First-principles data

- Y6Ge2As3Te (space group C2/m): r2SCAN+rVV10 mean interband ε2 from 800 to 2500 nm 15